Simulation summary

Sn3SbSe6 [P2_1/m, #11] | r2SCAN+rVV10 | mean Bader atomic volume of tin 21.0 Å^3 | mean Bader atomic volume of antimony 21.8 Å^3 | mean Bader atomic volume of selenium 31.0 Å^3
ordered Sr0.25Ca0.75Pt2 [R3m, #160] | DFT-r2SCAN | mean Bader atomic volume of strontium 16.4 Å^3 | mean Bader atomic volume of calcium 12.9 Å^3 | mean Bader atomic volume of platinum 21.6 Å^3
Rh4SnSb3 [Pm] | DFT-r2SCAN | mean Bader atomic volume of rhodium 17.9 Å^3 | mean Bader atomic volume of tin 18.0 Å^3 | mean Bader atomic volume of antimony 19.5 Å^3
TiAu9 [C2/m, #12] | DFT-r2SCAN | mean Bader atomic volume of titanium 10.0 Å^3 | mean Bader atomic volume of gold 18.1 Å^3
Sr4GeS5 [I4, #79] | r2SCAN+rVV10 | mean Bader atomic volume of strontium 18.7 Å^3 | mean Bader atomic volume of germanium 20.5 Å^3 | mean Bader atomic volume of sulfur 33.4 Å^3
CsAgInF6 [Imma] | DFT-r2SCAN | mean Bader atomic volume of cesium 41.3 Å^3 | mean Bader atomic volume of silver 15.4 Å^3 | mean Bader atomic volume of indium 11.1 Å^3 | mean Bader atomic volume of fluorine 16.5 Å^3
CH8GaN [C2/c] | r2SCAN+rVV10 | mean Bader atomic volume of nitrogen 13.0 Å^3 | mean Bader atomic volume of hydrogen 8.1 Å^3 | mean Bader atomic volume of gallium 15.3 Å^3 | mean Bader atomic volume of carbon 9.8 Å^3
Ta4Nb2C3P3 [C2/c] | DFT-r2SCAN | mean Bader atomic volume of tantalum 12.0 Å^3 | mean Bader atomic volume of niobium 12.1 Å^3 | mean Bader atomic volume of carbon 11.7 Å^3 | mean Bader atomic volume of phosphorus 18.4 Å^3
V6RuIr [Amm2, #38] | DFT-r2SCAN | mean Bader atomic volume of vanadium 10.9 Å^3 | mean Bader atomic volume of ruthenium 18.9 Å^3 | mean Bader atomic volume of iridium 21.4 Å^3
KLi2Au2As2 [R-3m, #166] | DFT-r2SCAN | mean Bader atomic volume of potassium 21.9 Å^3 | mean Bader atomic volume of lithium 3.6 Å^3 | mean Bader atomic volume of gold 29.1 Å^3 | mean Bader atomic volume of arsenic 29.8 Å^3
ScZrPtCu [F-43m, #216] | DFT-r2SCAN | mean Bader atomic volume of scandium 10.6 Å^3 | mean Bader atomic volume of zirconium 14.3 Å^3 | mean Bader atomic volume of platinum 27.8 Å^3 | mean Bader atomic volume of copper 18.2 Å^3
CuHgSI [Pna21] | r2SCAN+rVV10 | mean Bader atomic volume of copper 14.8 Å^3 | mean Bader atomic volume of mercury 25.6 Å^3 | mean Bader atomic volume of sulfur 22.8 Å^3 | mean Bader atomic volume of iodine 40.0 Å^3
LiNdP4O12 [C2/c] | DFT-r2SCAN | mean Bader atomic volume of lithium 3.1 Å^3 | mean Bader atomic volume of neodymium 16.2 Å^3 | mean Bader atomic volume of phosphorus 2.8 Å^3 | mean Bader atomic volume of oxygen 16.3 Å^3
Cr2IrB2 [Pnnm] | DFT-r2SCAN | mean Bader atomic volume of chromium 9.0 Å^3 | mean Bader atomic volume of iridium 17.3 Å^3 | mean Bader atomic volume of boron 7.8 Å^3
CsMn4Cl9 [I4_1/a, #88] | r2SCAN+U+rVV10 | mean Bader atomic volume of cesium 37.9 Å^3 | mean Bader atomic volume of manganese 11.2 Å^3 | mean Bader atomic volume of chlorine 29.2 Å^3
Nb5Ga2Ge [I4/mcm, #140] | DFT-r2SCAN | mean Bader atomic volume of niobium 16.4 Å^3 | mean Bader atomic volume of gallium 16.5 Å^3 | mean Bader atomic volume of germanium 19.8 Å^3